DFT results

formula & symmetry & functional & result \\
\hline
La$_{2}$CrAl$_{3}$ & R$\bar{3}$m & r²SCAN & La 5d electron count per atom (filled states) 2.4; La 5d-band center vs. E$_{F}$ (occupied states) -2.13 eV; La 4f electron count per atom (filled states) 0.2; La 4f-band center vs. E$_{F}$ (occupied states) -1.44 eV; Cr 3d electron count per atom (filled states) 4.8; Cr 3d-band center vs. E$_{F}$ (occupied states) -2.24 eV \\
Mn$_{3}$Pd$_{3}$Pt$_{2}$ & Cmmm & r²SCAN & Mn 3d electron count per atom (filled states) 5.4; Mn 3d-band center vs. E$_{F}$ (occupied states) -3.06 eV; Pd 4d electron count per atom (filled states) 9.4; Pd 4d-band center vs. E$_{F}$ (occupied states) -2.88 eV; Pt 5d electron count per atom (filled states) 9.1; Pt 5d-band center vs. E$_{F}$ (occupied states) -3.11 eV \\
K3La2YSe6 & C2/m & r²SCAN+rVV10 & Se 4p electron count per atom (filled states) 4.9; occupied Se 4p band center relative to the valence band maximum -1.19 eV \\
KGa(CO$_{3}$)$_{2}$ & R$\bar{3}$ & r²SCAN & K 3p electron count per atom (filled states) 6.0; occupied K 3p band center relative to the valence band maximum -10.97 eV; Ga 4s electron count per atom (filled states) 0.5; occupied Ga 4s band center relative to the valence band maximum -7.85 eV; Ga 4p electron count per atom (filled states) 0.9; occupied Ga 4p band center relative to the valence band maximum -6.10 eV \\
MgIr$_{2}$B$_{2}$ & I4/mmm & r²SCAN & Ir 5d electron count per atom (filled states) 8.0; Ir 5d-band center vs. E$_{F}$ (occupied states) -3.48 eV; B 2p electron count per atom (filled states) 2.6; B 2p-band center vs. E$_{F}$ (occupied states) -4.48 eV \\
Sr$_{2}$AuGa$_{3}$Ge$_{4}$ & P$\bar{4}$m2 & r²SCAN & Au 5d electron count per atom (filled states) 9.7; Au 5d-band center vs. E$_{F}$ (occupied states) -4.99 eV; Ga 4s electron count per atom (filled states) 1.2; Ga 4s-band center vs. E$_{F}$ (occupied states) -6.86 eV; Ga 4p electron count per atom (filled states) 2.2; Ga 4p-band center vs. E$_{F}$ (occupied states) -4.31 eV \\
Li$_{2}$MgGeO$_{4}$ & Pmn2$_{1}$ & r²SCAN & Ge 4s electron count per atom (filled states) 0.5; occupied Ge 4s band center relative to the valence band maximum -5.91 eV; Ge 4p electron count per atom (filled states) 1.0; occupied Ge 4p band center relative to the valence band maximum -3.17 eV; O 2p electron count per atom (filled states) 5.3; occupied O 2p band center relative to the valence band maximum -1.47 eV \\
NaLi$_{2}$In$_{6}$ & Immm & r²SCAN & In 5s electron count per atom (filled states) 1.1; In 5s-band center vs. E$_{F}$ (occupied states) -5.76 eV; In 5p electron count per atom (filled states) 2.2; In 5p-band center vs. E$_{F}$ (occupied states) -2.76 eV \\